- AuNNbZr2 (P4/mmm, tetragonal): PBEsol+DMFT electronic heat capacity coefficient γ 7.435 mJ/(mol K²)
- AlHf5Rh4 (P4/mmm, tetragonal), at 6 GPa: PBEsol+DMFT electronic heat capacity coefficient γ 18.45 mJ/(mol K²)
- Ag2Cu2Ni3 (C2/m, monoclinic): PBEsol+DMFT electronic heat capacity coefficient γ 31.899 mJ/(mol K²)
- HfSSe2TeTi (Pm, monoclinic), +2.25% shear strain between [001] and [010]: PBEsol+DMFT (remark: doubtful: the cells may differ in a second way, such as a distortion that only some of them made, so their differences needn't come from the stated change) electronic heat capacity coefficient γ 1.434 mJ/(mol K²)